* OsBr2F2 (Cmmm): r2SCAN+rVV10 shifted to the HSE06 gap refractive index for 589 nm light polarised parallel to the a-axis 2.06, real part of the refractive index for E ∥ b at 589 nm 2.36, refractive index n_c at 589 nm 2.70
* rutile VO2 (P42/mnm): r2SCAN+U shifted to the HSE06 gap ordinary-ray index of refraction at a wavelength of 589 nm 3.21, refractive index n_c at 589 nm 2.93 [lab value: VO2 (P42/mnm): refractive index 2.16 (film, at 1540 nm, metallic state, above the transition near 61 C, spectroscopic ellipsometry), refractive index 1.57 (film, at 1000 nm, 341 K, metallic state, at transition)]
* Ba2PI (R-3m): r2SCAN+rVV10 shifted to the HSE06 gap ordinary-ray index of refraction at a wavelength of 589 nm 2.72, refractive index n_c at 589 nm 2.67
* Ca2ScGaSe5 (Cmc21): r2SCAN shifted to the HSE06 gap refractive index for 589 nm light polarised parallel to the a-axis 2.84, real part of the refractive index for E ∥ b at 589 nm 2.72, refractive index n_c at 589 nm 2.84
* Ag2GaBS4 (I-4): r2SCAN shifted to the HSE06 gap ordinary-ray index of refraction at a wavelength of 589 nm 2.68, refractive index n_c at 589 nm 2.61
* C19H17NO3 (P-1): r2SCAN+rVV10 shifted to the HSE06 gap refractive index at 589 nm in a direction 37° from the b axis 1.59, principal refractive index at 589 nm (axis inclined 34° to c) 2.04, index of refraction at 589 nm along a principal axis tilted 39° from a 2.27
* RbVOF3 (Pbam): r2SCAN+U shifted to the HSE06 gap refractive index for 589 nm light polarised parallel to the a-axis 1.74, real part of the refractive index for E ∥ b at 589 nm 1.52, refractive index n_c at 589 nm 1.49
* C10H21NO7Zn (P-1): r2SCAN+rVV10 shifted to the HSE06 gap principal refractive index at 589 nm (axis inclined 37° to c) 1.55, index of refraction at 589 nm along a principal axis tilted 51° from a 1.60, refractive index at 589 nm in a direction 35° from the b axis 1.65
* TlCaVF6 (Imma): r2SCAN+U shifted to the HSE06 gap refractive index for 589 nm light polarised parallel to the a-axis 1.62, real part of the refractive index for E ∥ b at 589 nm 1.57, refractive index n_c at 589 nm 1.62
* TlGaOS (Pca21): r2SCAN+rVV10 shifted to the HSE06 gap refractive index for 589 nm light polarised parallel to the a-axis 2.74, real part of the refractive index for E ∥ b at 589 nm 2.72, refractive index n_c at 589 nm 2.87
* CaBi15Ti12O48 (P1): r2SCAN shifted to the HSE06 gap principal refractive index at 589 nm (axis inclined 42° to c) 2.55, refractive index at 589 nm in a direction 37° from the b axis 2.61, index of refraction at 589 nm along a principal axis tilted 26° from a 2.64
* Ba3(AsO4)2 (R-3m): r2SCAN shifted to the HSE06 gap ordinary-ray index of refraction at a wavelength of 589 nm 1.81, refractive index n_c at 589 nm 1.82
* Ba6As2NBr3 (C2/m): r2SCAN+rVV10 shifted to the HSE06 gap index of refraction at 589 nm for light polarized perpendicular to the ab-plane 2.59, real part of the refractive index for E ∥ b at 589 nm 2.76, refractive index for 589 nm light polarised parallel to the a-axis 2.81
* C12H14CdI2N2 (C2/c): r2SCAN+rVV10 shifted to the HSE06 gap principal refractive index at 589 nm (axis inclined 29° to c) 1.81, real part of the refractive index for E ∥ b at 589 nm 1.88, index of refraction at 589 nm along a principal axis tilted 55° from a 1.99
* MgP2 (P21/c): r2SCAN shifted to the HSE06 gap principal refractive index at 589 nm (axis inclined 5° to c) 2.67, real part of the refractive index for E ∥ b at 589 nm 2.77, refractive index at 589 nm nearly normal to the bc plane 2.78
* RbNiRhBr6 (P312): r2SCAN+U+rVV10 shifted to the HSE06 gap ordinary-ray index of refraction at a wavelength of 589 nm 2.17, refractive index n_c at 589 nm 2.03